DFT results

formula, space group, system, functional, result
AgIn5Te8(001) surface, P-42m, terminated by half a layer of Ag over 2 Te, r2SCAN+rVV10, filled surface states above valence top 0.11 eV; tensile surface stress averaged over directions 0.2 N/m
FeNb3, P4/mmm, -, r2SCAN+rVV10, calculated band gap 0.00 eV